First-principles data

formula; space group; case; functional; result; experiment
MgNbPtCu; No. 216; -; DFT-r2SCAN; computed band-gap energy 0.00 eV; -
K4AuCuAsP; No. 8; under 2 GPa; DFT-PBEsol; cell volume per atom 25.2 Å^3/atom; -
rock-salt magnesium selenide (100) surface; -; -; HSE06, as a correction to r2SCAN+rVV10; "E_vac − E_VBM (HSE06) 5.66 eV; E_vac − E_CBM (HSE06, most stable face) 2.89 eV"; -
diamond-cubic germanium; -; tin at a substitutional site complexed with lithium in an interstitial position (Sn(Ge)–Li(i)); DFT-r2SCAN; pair binding energy (Sn(Ge) (q = 0) + Li(i) (q = +1) → (Sn(Ge)–Li(i)) (q = +1), energy cost of separating the pair) 0.03 eV; -
L12 PdCu3; Pm-3m; -; DFT-r2SCAN; E_form -0.10 eV/atom; -
CsBi(CO3)2; No. 15; -; DFT-r2SCAN; "Vzz(Cs) -4.50 ×10²¹ V/m²; (Vxx − Vyy)/Vzz at the Cs site 0.21; magnitude of the Cs quadrupole coupling constant 0.373 MHz; highest pure quadrupole resonance frequency of cesium 0.080 MHz; Vzz(Bi) 25.3 ×10²¹ V/m²; (Vxx − Vyy)/Vzz at the Bi site 0.17"; -
tetragonal InGaSb2(112) [zincblende (110)]/tetragonal LaCuOSe(100) junction; -; -; r2SCAN+rVV10; "work of separation per unit area 0.562 J/m²; closest atomic contact across the interface 2.77 Å; interface dipole barrier 0.755 eV"; -
Cu4ZnSn; No. 216; -; DFT-r2SCAN; "Vzz(Cu) -7.02 ×10²¹ V/m²; (Vxx − Vyy)/Vzz at the Cu site 0.00; magnitude of the Cu quadrupole coupling constant 37.4 MHz; highest pure quadrupole resonance frequency of copper 18.7 MHz; Vzz(Zn) 0.00 ×10²¹ V/m²; Vzz(Sn) 0.00 ×10²¹ V/m²"; -
Bi2Si3O9; No. 176; hole transport; HSE06 with spin–orbit coupling; "(PF/τ)_max (600 K) 17 ×10¹⁰ W/(m K² s); (PF/τ)_max (900 K) 26 ×10¹⁰ W/(m K² s)"; -
YFeO3; R-3c; -; r2SCAN+U; "ρ 5.65 g/cm^3; energy relative to the most stable decomposition products 74 meV atom⁻¹"; YFeO3 (perovskite, Pnma): density = 5.667 g/cm³ (from unit-cell volume)
LaPtCu2; No. 160; -; PET-OMat-S (machine-learned potential); cell volume per atom 19.7 Å^3/atom; -
Y5IrIn2; No. 62; -; DFT-r2SCAN; E_form -0.66 eV/atom; -
GaVSi7O18; No. 1; -; r2SCAN+rVV10; cell volume per atom 12.8 Å^3/atom; -
Mg2Ag3In; Cmmm; -; DFT-r2SCAN; "interband contribution to ε2 at 3 eV 8.0; interband contribution to ε2 at 5 eV 1.8"; -
LiGdSi2; No. 62; -; DFT-r2SCAN; "N_5d(EF) of Gd in states/(eV·Gd atom) 0.59; N_4f(EF) of Gd in states/(eV·Gd atom) 0.034; N_3p(EF) of Si in states/(eV·Si atom) 0.20"; -
MgZnGe2As4; C2; -; r2SCAN+rVV10; net spin moment 0.00 μB per atom; -